First-principles data

According to DFT-r2SCAN, Ca2Y2HfCO2N2 [P4/nmm] has a cell volume V of 277.6 Å³ and a number of atoms in the cell of 20. At the DFT-r2SCAN level, CuCrTiS4 [Imma] shows a cell volume V of 490.2 Å³, a number of atoms in the cell of 28 and a volume per atom of 17.51 Å³. At the PBE0-1/3 level, trigonal SrSnWO6 [P312, no. 149] shows a cell volume V (9 atoms) of 129.4 Å³ and a volume per atom of 14.38 Å³. According to DFT-PBE, tau-AlMn [P4/mmm] has a cell volume V of 26.43 Å³ and a number of formula units Z of 1. According to r2SCAN+rVV10, AgNbSiS4 [P4122] has a cell volume V of 530.3 Å³ and a number of atoms in the cell of 28. At the rVV10 level, triclinic C12H12Cl4AgN2 [P-1, no. 2] shows a cell volume V of 358.7 Å³, a number of atoms in the cell of 31 and a volume per atom of 11.57 Å³. At the PET-MAD-S 1.6 (machine-learned potential) level, hexagonal SrCaPt6In4 [P6/mmm, no. 191] shows a cell volume V of 248.5 Å³ and a number of atoms in the cell of 12. At the DFT-PBE level, tetragonal TiBrCl [P4/nmm, no. 129] shows a cell volume V (Z = 2) of 135.5 Å³. At the DFT-PBEsol level, ScAlN2 [R-3m] shows a cell volume V (hexagonal axes, 12 atoms) of 116.9 Å³ and a volume per atom of 9.739 Å³. According to r2SCAN+D3(BJ), monoclinic Ga2TeS [P2/m, no. 10] has a cell volume V of 208.3 Å³ and a number of formula units Z of 2. According to r2SCAN+rVV10, monoclinic AgW2Se2S2I [Pc, no. 7] has a cell volume V (32 atoms) of 742.7 Å³. At the DFT-r2SCAN level, tetragonal Hf2SnSiO8 [I-4m2, no. 119] shows a cell volume V of 286.6 Å³ and a number of formula units Z of 2.